Calculated properties

Sn2P2S6 (space group R-3) / r2SCAN+rVV10 / vertical energy spacing from the valence band edge to the next band below 0.51 eV / smallest vertical gap to the next band up among states near the conduction band edge 0.67 eV / minimum VB1–VB2 splitting over states near the VBM 0.18 eV / average in-plane hole effective mass 0.71 m_e
layered perovskite distrontium titanate / r2SCAN+rVV10 / vertical energy spacing from the valence band edge to the next band below 0.22 eV / smallest vertical gap to the next band up among states near the conduction band edge 0.75 eV / minimum VB1–VB2 splitting over states near the VBM 0.12 eV